- Zr6MnIn2 (P-62m): PBEsol+DMFT electronic heat capacity coefficient γ 16.515 mJ/(mol K²)